With r2SCAN meta-GGA, we obtain for InGa3Al (C2/m) a nearest neighbours (Ga–Al) of 2.60 Å, a nearest neighbours (Ga–Ga) of 2.68 Å and a nearest neighbours (In–Ga) of 2.95 Å.
With r2SCAN meta-GGA, we obtain for Na4Zr3S8 (R-3m) a nearest neighbours (Zr–S) of 2.57 Å and a nearest neighbours (Na–S) of 2.68 Å.
Calculations on La2CoAl8 (P4/mmm) with r2SCAN meta-GGA yield a nearest neighbours (Co–Al) of 2.51 Å, a nearest neighbours (Al–Al) of 2.56 Å and a nearest neighbours (La–Al) of 3.06 Å.
With r2SCAN meta-GGA, we obtain for Ba3CuNb2O9 (C2/m) a nearest neighbours (Nb–O) of 1.91 Å, a nearest neighbours (Cu–O) of 1.95 Å and a nearest neighbours (Ba–O) of 2.85 Å.
Calculations on Rb2BiHBr6 (Cm) with r2SCAN+rVV10 yield a nearest neighbours (H–Br) of 1.60 Å, a nearest neighbours (Bi–Br) of 2.70 Å and a nearest neighbours (Rb–Br) of 3.51 Å.
With r2SCAN+rVV10, we obtain for Th2CBr3 (C2/m) a nearest neighbours (Th–C) of 2.36 Å and a nearest neighbours (Th–Br) of 3.01 Å.
Calculations on Mo3CrRh6 (P2_1/m) with r2SCAN meta-GGA yield a nearest neighbours (Cr–Rh) of 2.65 Å, a nearest neighbours (Mo–Rh) of 2.67 Å and a nearest neighbours (Rh–Rh) of 2.67 Å.
Calculations on CsK2TaPo4 (I-42m) with r2SCAN+rVV10 yield a nearest neighbours (Ta–Po) of 2.71 Å, a nearest neighbours (K–Po) of 3.52 Å and a nearest neighbours (Cs–Po) of 3.79 Å.
Calculations on CuCoTiS4 (Imma) with r2SCAN meta-GGA yield a nearest neighbours (Cu–S) of 2.24 Å, a nearest neighbours (Co–S) of 2.31 Å and a nearest neighbours (Ti–S) of 2.41 Å.
With r2SCAN+U, we obtain for Cu2MgMn4(PO4)6 (P1) a nearest neighbours (P–O) of 1.49 Å, a nearest neighbours (Mn–O) of 1.84 Å, a nearest neighbours (Cu–O) of 1.92 Å and a nearest neighbours (Mg–O) of 2.01 Å.
With r2SCAN+rVV10, we obtain for SrCaTe2 (R-3m) a nearest neighbours (Ca–Te) of 3.20 Å and a nearest neighbours (Sr–Te) of 3.31 Å.
Calculations on InSn2GeTe4 (P2/m) with r2SCAN+rVV10 yield a nearest neighbours (Ge–Te) of 3.03 Å, a nearest neighbours (In–Te) of 3.08 Å and a nearest neighbours (Sn–Te) of 3.11 Å.